Computed values

VTi3Ge2C2 [P3m1]
functional: r2SCAN meta-GGA
ħω_p (intraband, unscreened): 4.28 eV
smallest eigenvalue of the unscreened plasma frequency tensor: 3.22 eV
lowest plasmon energy ħω_pl: 18.48 eV
solar absorptance at zero transmittance: 46 %
light transmittance τv of a 10 nm layer: 25 %
width of the energy range where the principal components of Re ε differ in sign: 0.00 eV